When Y4AuC2Sb in P-6m2 is calculated with r2SCAN meta-GGA, the DOS(E_F) (with SOC) is 0.44 per eV per atom.
We ran r2SCAN meta-GGA on PdAuAl2 in P4/mmm and found that its DOS(E_F) (with SOC) is 0.21 per eV per atom.
When Zn3Sn in P-1 is calculated with r2SCAN meta-GGA, the DOS(E_F) (with SOC) is 0.25 per eV per atom.
We ran r2SCAN meta-GGA on CaAg6Au6 in Immm and found that its DOS(E_F) (with SOC) is 0.28 per eV per atom.